Calculated properties

Formula; Symmetry; Theory; Result
copper vanadium telluride (Cu3VTe4); I-4c2, tetragonal; r2SCAN meta-GGA; volume of the conventional unit cell (32 atoms) 830.1 Å³
Mg4CaSr; F-43m, cubic; r2SCAN meta-GGA; "unit cell volume 716.9 Å³; number of formula units Z 4"
SnTi2N; P6_3/mmc, hexagonal; DFT (PBEsol); "unit cell volume 113.3 Å³; number of formula units Z 2; volume per atom 14.17 Å³"
sodium orthoantimonate (Na3SbO4); P-43n, cubic; PET-OMat-S (machine-learned potential); unit cell volume (Z = 2) 251.9 Å³
niobium arsenide (NbAs); Pnma, orthorhombic; r2SCAN meta-GGA; "unit-cell volume 144.6 Å³; number of formula units Z 4"
calcium magnesium oxide (CaMgO2); Pmmn, orthorhombic; r2SCAN meta-GGA; "unit-cell volume 92.64 Å³; number of formula units Z 2; volume per atom 11.58 Å³"
L21 AlFeCo2; -; PET-OMat-S (machine-learned potential); "conventional cell volume 184.4 Å³; number of atoms in the cell 16; volume per atom 11.53 Å³"
CaEr2S4; Pnma; r2SCAN meta-GGA; "cell volume 647.6 Å³; number of atoms in the cell 28"
Mg8Se2S13; R3, rhombohedral; HSE06 hybrid DFT; "cell volume (hexagonal axes) 1365 Å³; number of formula units Z 3; volume per atom 19.78 Å³"
Y12Fe6Sb; Im-3; r2SCAN meta-GGA; "cell volume V (38 atoms) 951.9 Å³; volume per atom 25.05 Å³"
L10 NiFe; P4/mmm; DFT-LDA; "conventional cell volume (Z = 1) 20.64 Å³; volume per atom 10.32 Å³"
MoAl6O12; R-3, rhombohedral; r2SCAN meta-GGA; cell volume V (hexagonal axes, Z = 3) 514.1 Å³
Na6Rb3Sb2AsO12; I222, orthorhombic; MACE-MPA-0 (machine-learned potential); "cell volume V 840.0 Å³; number of atoms in the cell 48"
TiCu4Te4; P-42m, tetragonal; r2SCAN meta-GGA; unit-cell volume (Z = 1) 218.0 Å³
PtRhSrSi2; I-4m2, tetragonal; r2SCAN meta-GGA; "conventional cell volume 179.2 Å³; number of formula units Z 2"
VNbO4; F222, orthorhombic; DFT-LDA; cell volume V (Z = 4) 278.7 Å³
InPS3; Immm, orthorhombic; r2SCAN meta-GGA; cell volume (Z = 4) 497.9 Å³
Zn5S2SeTe2; I-4m2, tetragonal; DFT (PBEsol); "unit-cell volume 462.2 Å³; number of formula units Z 2; volume per atom 23.11 Å³"
GeSiS; P63/mmc; r2SCAN+rVV10; "volume of the unit cell 388.8 Å³; number of atoms in the cell 18; volume per atom 21.60 Å³"
La5SrTe8; I-4, tetragonal; r2SCAN+rVV10; "unit cell volume 912.5 Å³; number of formula units Z 2"
Au8Pd8PtRuBa6; P2, monoclinic; PET-OMat-S (machine-learned potential); "volume of the unit cell (24 atoms) 531.0 Å³; volume per atom 22.12 Å³"
calcium stannate (CaSnO3); Imma, orthorhombic; rigid-ion Morse (force field); "cell volume 250.0 Å³; number of formula units Z 4"
KFeTi2Se4; R-3m; r2SCAN meta-GGA; "unit cell volume (hexagonal axes) 508.1 Å³; number of atoms in the cell 24"
beta-AuTi3; -; HISS+SOC; unit-cell volume (Z = 2) 129.2 Å³
VCo2Si; Fm-3m, cubic; RPBE; unit cell volume (Z = 4) 186.5 Å³
SnGeI4; Pm, monoclinic; HSE06+D3; "unit cell volume 223.7 Å³; number of formula units Z 1"
Sc4STe5; C2/m; r2SCAN meta-GGA; volume of the unit cell (20 atoms) 564.3 Å³
Ti2CoY2N5; C2/c, monoclinic; r2SCAN meta-GGA; "volume of the conventional unit cell (80 atoms) 906.4 Å³; volume per atom 11.33 Å³"
Ta2WTiC4; Cmmm; MACE-MPA-0 (machine-learned potential); "volume of the conventional unit cell 171.5 Å³; number of atoms in the cell 16"
Sn3Si2; Cm, monoclinic; DFT (PBEsol); "unit cell volume 568.0 Å³; number of formula units Z 4"
VKRbF5; C2/m, monoclinic; PBE+U; "unit cell volume 544.3 Å³; number of atoms in the cell 32"
NaH; Fm-3m; DFT (PBEsol); "unit cell volume (8 atoms) 110.0 Å³; volume per atom 13.75 Å³"